First-principles data

crystal  symmetry  measured  theory  result
TaZn₈  No. 139  -  r2SCAN meta-GGA  energy above hull 89 meV/atom; cohesive energy 2.16 eV/atom; states at Fermi level 0.40 per eV per atom; unenhanced Sommerfeld coefficient 8.46 mJ/(mol K²); density 9.01 g/cm³; formation energy with spin-orbit coupling 0.036 eV/atom
Sr₂Ag₇Al₁₂  No. 174  -  r2SCAN meta-GGA  energy above hull 57 meV/atom; cohesive energy 3.31 eV/atom; states at Fermi level 0.34 per eV per atom; unenhanced Sommerfeld coefficient 16.8 mJ/(mol K²); density 5.22 g/cm³
CuCoCrO₄  No. 91  -  r²SCAN+U  vibrational entropy (50 K) 6.3 J/(mol K); vibrational entropy (100 K) 23.1 J/(mol K); vibrational entropy (200 K) 66.5 J/(mol K); vibrational entropy (298 K) 110.6 J/(mol K); vibrational entropy (600 K) 212.1 J/(mol K); vibrational entropy (1000 K) 296.1 J/(mol K)
Sc₂SbO  No. 59  -  r2SCAN meta-GGA  energy above hull 45 meV/atom; cohesive energy 5.53 eV/atom; states at Fermi level 0.40 per eV per atom; unenhanced Sommerfeld coefficient 3.80 mJ/(mol K²); density 5.24 g/cm³; formation energy with spin-orbit coupling -2.167 eV/atom
HfFe₂Si₂  No. 139  -  r2SCAN meta-GGA  energy above hull 40 meV/atom; cohesive energy 5.50 eV/atom; states at Fermi level 0.26 per eV per atom; unenhanced Sommerfeld coefficient 3.00 mJ/(mol K²); density 8.21 g/cm³; formation energy with spin-orbit coupling -0.493 eV/atom
Tm₂BeB₃C₂  No. 26  -  r²SCAN, quasi-harmonic to first order, at constant pressure, with the electrons' part, if any  heat capacity at constant pressure at 300 K by r2SCAN 129.6 J/(mol K)
Mg₂InTaO₆  No. 146  -  r2SCAN meta-GGA  vibrational entropy (50 K) 8 J/(mol K); vibrational entropy (100 K) 36 J/(mol K); vibrational entropy (200 K) 108 J/(mol K); vibrational entropy (298 K) 175 J/(mol K); vibrational entropy (600 K) 324 J/(mol K); vibrational entropy (1000 K) 445 J/(mol K)
orthorhombic barium disilicate (BaSi2O5)  -  heat capacity = 134.2 J/(mol K) (298 K)  r2SCAN meta-GGA  isochoric heat capacity (50 K) 32.0 J/(mol K); isochoric heat capacity (100 K) 60.8 J/(mol K); isochoric heat capacity (200 K) 103.2 J/(mol K); isochoric heat capacity (298 K) 131.2 J/(mol K); isochoric heat capacity (600 K) 172.8 J/(mol K); isochoric heat capacity (1000 K) 188.8 J/(mol K)